KLi2Ag3O6 (C2/m, no. 12) was studied in DFT (PBEsol), where its volume of the conventional unit cell (Z = 4) equals 635.9 Å³.
TiVO4(NO3) (Pcca, no. 54) was studied in r2SCAN+rVV10, where its conventional cell volume equals 541.2 Å³ and its number of formula units Z equals 4.
Within DFT (PBE), V6Mn7Ga13 (R-3m) is found to have a unit cell volume (hexagonal axes) of 1096 Å³ and a number of formula units Z of 3.
YN (Fm-3m) was studied in DFT-LDA, where its unit-cell volume (Z = 4) equals 111.3 Å³.
Within PET-OMat-S (machine-learned potential), Na6SnS4 (P63mc, no. 186) is found to have a cell volume V (22 atoms) of 559.6 Å³.
Ag2ZnSnS4 (Ama2, no. 40) was studied in SevenNet-l3i5 (machine-learned potential), where its cell volume equals 761.6 Å³, its number of formula units Z equals 4 and its volume per atom equals 23.80 Å³.
Within DFT (PBEsol), antiperovskite Ni3InN is found to have a unit cell volume of 55.70 Å³ and a number of formula units Z of 1.
Li2Cr2PaO7 (Cm, no. 8) was studied in r2SCAN+U, where its volume of the conventional unit cell (24 atoms) equals 262.1 Å³ and its volume per atom equals 10.92 Å³.
Y2RuNi (P4/mmm) was studied in HSE12, where its volume of the unit cell equals 77.17 Å³ and its number of formula units Z equals 1.
AgAlTe2 (I-42d) was studied in PET-OMat-S (machine-learned potential), where its unit cell volume equals 503.5 Å³ and its number of atoms in the cell equals 16.
Li2ZnSiSe2S2 (C2, no. 5) was studied in HSE06 hybrid DFT, where its cell volume equals 337.2 Å³ and its number of formula units Z equals 2.
Within vdW-DF2, AgCdI3 (C2/m, no. 12) is found to have a volume of the unit cell of 801.4 Å³ and a number of formula units Z of 4.
ordered PtSe0.75S1.25 (P3m1, no. 156) was studied in HSE06+D3(BJ) (remark: doubtful: it relaxed to a cell whose proportions differ from the given one's by over 8%), where its unit-cell volume (12 atoms) equals 212.3 Å³ and its volume per atom equals 17.69 Å³.
Within r2SCAN meta-GGA, CoAl6 (Cmcm, no. 63) is found to have a cell volume V (28 atoms) of 410.2 Å³.
Within HSE06 hybrid DFT, Tl2Te3 (Cc, no. 9) is found to have a unit cell volume of 740.0 Å³, a number of formula units Z of 4 and a volume per atom of 37.00 Å³.
Within r2SCAN meta-GGA, NdSbO4 (P21/c, no. 14) is found to have a unit cell volume (Z = 4) of 320.4 Å³.